First-principles data

Co-Ni-Cu compound CoNi3Cu3 in Imm2, no. 44 by PBEsol+DMFT => linear specific heat coefficient γ 95.48 mJ/(mol K²)
Ti3VAl2N2 in P-3m1, P-3m1 order with 17% unlike pairs by PBEsol+DMFT => linear specific heat coefficient γ 14.232 mJ/(mol K²)